Computed values

K<sub>3</sub>SnB<sub>12</sub>Br<sub>15</sub> (R3), temperature: 300 | Boltzmann equation in PET-MAD, on a structure that the potential relaxed and DFT didn't | mean width of the phonons, as a share of their frequency, at 300 K by the Boltzmann equation in a learned potential 12.00 %